Computed values

PbSi2Ge3 (space group P3m1, trigonal) was studied in LAK, where its cell volume equals 154.5 Å³ and its number of formula units Z equals 1.
Within DFT-LDA, GeSSe (space group P3m1, trigonal) is found to have a conventional cell volume of 60.56 Å³ and a number of formula units Z of 1.
barium cerium(IV) phosphate (space group C2/m, monoclinic) was studied in r2SCAN+rVV10, where its unit cell volume equals 362.4 Å³, its number of formula units Z equals 2 and its volume per atom equals 15.10 Å³.
Th3Au2Si4 (space group C2/m) was studied in r²SCAN, where its unit-cell volume (Z = 2) equals 389.0 Å³.